melt-quenched amorphous Ge21In15Te64 was studied in r2SCAN+rVV10 (remark: a learned potential made the glass; its conductivities tend to be high), where its Cahill-Pohl minimum thermal conductivity at 300 K equals 0.27 W/m-K, its high-temperature amorphous limit of thermal conductivity (Cahill–Pohl) equals 0.27 W/m-K, its longitudinal sound velocity equals 2.45 km s⁻¹ and its vT equals 1.34 km s⁻¹.
melt-quenched amorphous Ge28Sb16Te29Se27 was studied in r2SCAN+rVV10 (remark: a learned potential made the glass; its conductivities tend to be high), where its Cahill-Pohl minimum thermal conductivity at 300 K equals 0.27 W/m-K, its high-temperature amorphous limit of thermal conductivity (Cahill–Pohl) equals 0.28 W/m-K, its longitudinal sound velocity equals 2.35 km s⁻¹ and its vT equals 1.29 km s⁻¹.
Within r2SCAN+rVV10, amorphous Si95Ca5 oxide (remark: a learned potential made the glass) is found to have a Cahill-Pohl minimum thermal conductivity at 300 K of 1.0 W/m-K, a high-temperature amorphous limit of thermal conductivity (Cahill–Pohl) of 1.2 W/m-K, a longitudinal sound velocity of 5.81 km s⁻¹ and a vT of 3.43 km s⁻¹.
melt-quenched amorphous 81.7SiO2–9.5P2O5–8.9B2O3 (mol%) was studied in r2SCAN+rVV10 (remark: a learned potential made the glass; the cells have voids), where its Cahill-Pohl minimum thermal conductivity at 300 K equals 0.98 W/m-K, its high-temperature amorphous limit of thermal conductivity (Cahill–Pohl) equals 1.1 W/m-K, its longitudinal sound velocity equals 5.44 km s⁻¹ and its vT equals 3.23 km s⁻¹.